With HSE, we obtain for tetragonal LaRu2Si2B (space group P4/mmm, no. 123) a calculated band gap of 0.0 eV.
With r²SCAN, we obtain for hexagonal TiNb2AlC2 (space group P63/mmc, no. 194) (shear strain of +3.38% between the [1-100] and [0001] directions) a mean distance to the nearest neighbour of 2.258 Å, a shortest distance from Nb to its first shell of neighbours of 2.135 Å and a longest distance from Nb to its first shell of neighbours of 2.180 Å.
With r²SCAN, we obtain for trigonal Fe2Ge (space group P-3m1, no. 164) an interband ε2 (0.5 eV) of 53, an interband ε2 (0.75 eV) of 43, an interband ε2 (1 eV) of 28, an interband ε2 (1.25 eV) of 19, an interband ε2 (1.5 eV) of 21 and an interband ε2 (2 eV) of 21.
With r²SCAN, we obtain for tetragonal NbRh2Hg (space group I4/mmm, no. 139) ((001) biaxial strain, ε = +2%) a strain normal to the (001) plane of -2.463 %.
Calculations on orthorhombic Ag5PS4Br2 (space group Amm2, no. 38) with r2SCAN + spin-orbit coupling yield a valence spin splitting of 7 meV, a conduction spin splitting of 0.00 meV and a conduction spin splitting coefficient α of 0.05 eV Å.
Calculations on monoclinic C9H11N3O2S (space group Cc, no. 9) with r2SCAN+rVV10 yield a distance to the next valence band of 0.00 eV.
With r2SCAN+U, we obtain for monoclinic Ca2NiWO6 (space group C2/m, no. 12) a sizes of spin moments (with spin-orbit coupling, Ni) of 1.70 μB.
With r²SCAN, we obtain for tetragonal La4PtAg3 (space group P4/mmm, no. 123) a resistivity times mean free path along worst axis of 16.3 ×10⁻¹⁶ Ω m².